DFT results

With r2SCAN with HSE06 band edges, we obtain for a N-on-O substitution in α-Li3BO3 (site 4e at 0.14 0.17 0.72) a zero phonon line (electron capture at charge 0) of 3.98 eV, a relaxation energy (electron capture at charge 0) of 1.27 eV, a mean phonon energy (electron capture at charge 0) of 96 meV, a lower bound on the Huang Rhys factor (electron capture at charge 0) of 13.2, a classical barrier to nonradiative capture (electron capture at charge 0) of 1.44 eV and an emission peak if radiative (electron capture at charge 0) of 2.71 eV.
Calculations on Si on Sb's site in wurtzite-derived Mg2SbN3 (Cmc21) with r2SCAN with HSE06 band edges yield a zero phonon line (electron capture at charge 0) of 1.43 eV, a relaxation energy (electron capture at charge 0) of 0.56 eV, a mean phonon energy (electron capture at charge 0) of 68 meV, a lower bound on the Huang Rhys factor (electron capture at charge 0) of 8.1, a classical barrier to nonradiative capture (electron capture at charge 0) of 0.35 eV and an emission peak if radiative (electron capture at charge 0) of 0.88 eV.
Calculations on a missing Cd atom in Mg2Cd2Te3Se (C2, No. 5) with r2SCAN+rVV10 with HSE06 band edges (remark: further charges may be stable) yield a zero phonon line (electron capture at charge -1) of 1.06 eV, a relaxation energy (electron capture at charge -1) of 0.42 eV, a mean phonon energy (electron capture at charge -1) of 20 meV, a lower bound on the Huang Rhys factor (electron capture at charge -1) of 21.2, a classical barrier to nonradiative capture (electron capture at charge -1) of 0.25 eV and an emission peak if radiative (electron capture at charge -1) of 0.64 eV.
With r2SCAN+rVV10 with HSE06 band edges, we obtain for Hg vacancy in HgCd3Te4 (I-42m) a zero phonon line (electron capture at charge -1) of 0.71 eV, a relaxation energy (electron capture at charge -1) of 0.35 eV, a mean phonon energy (electron capture at charge -1) of 9 meV, a lower bound on the Huang Rhys factor (electron capture at charge -1) of 37.0, a classical barrier to nonradiative capture (electron capture at charge -1) of 0.09 eV and an emission peak if radiative (electron capture at charge -1) of 0.36 eV.
With r2SCAN+rVV10 with HSE06 band edges, we obtain for S on Mo's site in 2H-MoS2 (P63/mmc) (remark: The perfect crystal gains by a distortion that a defect or a carrier set off in another calculation, so it is probably unstable at 0 K, and these numbers are for the undistorted form) a zero phonon line (hole capture at charge -1) of 0.81 eV, a relaxation energy (hole capture at charge -1) of 0.03 eV, an emission peak if radiative (hole capture at charge -1) of 0.78 eV and an emission width at 300 K (hole capture at charge -1) of 0.09 eV.
With r2SCAN with HSE06 band edges, we obtain for a missing As atom in ZB GaAs a zero phonon line (hole capture at charge 0) of 0.73 eV, a relaxation energy (hole capture at charge 0) of 0.56 eV, a mean phonon energy (hole capture at charge 0) of 12 meV, a lower bound on the Huang Rhys factor (hole capture at charge 0) of 46.7 and a classical barrier to nonradiative capture (hole capture at charge 0) of 0.01 eV.
Calculations on a F-on-Se substitution in La2Ag2O2TeSe (P4mm, No. 99) with r2SCAN with HSE06 band edges yield a zero phonon line (electron capture at charge 0) of 1.14 eV, a relaxation energy (electron capture at charge 0) of 0.44 eV, a mean phonon energy (electron capture at charge 0) of 16 meV, a lower bound on the Huang Rhys factor (electron capture at charge 0) of 28.0, a classical barrier to nonradiative capture (electron capture at charge 0) of 0.28 eV and an emission peak if radiative (electron capture at charge 0) of 0.70 eV.
Calculations on a Si-on-Ga substitution in Sr2GaNbO6 (I4/m, No. 87) with r2SCAN with HSE06 band edges (remark: further charges may be stable) yield a zero phonon line (hole capture at charge 0) of 4.21 eV, a relaxation energy (hole capture at charge 0) of 0.86 eV, a mean phonon energy (hole capture at charge 0) of 80 meV, a lower bound on the Huang Rhys factor (hole capture at charge 0) of 10.7, a classical barrier to nonradiative capture (hole capture at charge 0) of 3.28 eV and an emission peak if radiative (hole capture at charge 0) of 3.35 eV.